GeS (space group R3m) by DFT (LDA) => unit cell volume (hexagonal axes) 113.3 Å³, number of formula units Z 3, volume per atom 18.89 Å³